{"compound": "hafnium technetium zinc germanide (Hf₃Tc₃ZnGe₂)", "space_group": "P6̄2m, No. 189", "method": "anisotropic Eliashberg theory in r2SCAN", "r2SCAN superconducting critical temperature from the anisotropic Eliashberg equations [K]": 4.1}
{"compound": "calcium copper hydride (CaCuH₃)", "space_group": "Pm3̄m, No. 221", "method": "anisotropic Eliashberg theory in r2SCAN", "r2SCAN superconducting critical temperature from the anisotropic Eliashberg equations [K]": 0.0}
{"compound": "titanium indium hydride (Ti₂InH₂)", "space_group": "I4/mmm, No. 139", "method": "anisotropic Eliashberg theory in r2SCAN", "r2SCAN superconducting critical temperature from the anisotropic Eliashberg equations [K]": 0.2}